Simulation summary

orthorhombic CaTa₂O₆, structure from r2SCAN with the rVV10 vdW correction by r²SCAN => electronic dielectric constant 4.57